Within r²SCAN with HSE06 band edges, Pb on Bi's site in LuBiO3 [Pnma] (in the growth that favours it most) is found to have a formation energy at the VBM for charge state 0 of 0.84 eV and a formation energy at the VBM for charge state -1 of 1.79 eV.
Y3ZnSn3 [C2/m] was studied in r2SCAN, where its average Bader volume of Y equals 18.1 Å3, its average Bader volume of Zn equals 20.3 Å3 and its average Bader volume of Sn equals 34.4 Å3.
Pt3TeSe2 [P-3m1] was studied in rev-vdW-DF2, where its crystal density equals 11.50 g/cm3, its E_compound − E_competing phases equals 48 meV per atom and its total DOS at the Fermi energy equals 0.54 per eV per atom.
Y2ScPt4Ga3 [P-4m2] was studied in r2SCAN, where its density of states at the Fermi energy including spin-orbit interaction equals 0.55 per eV per atom.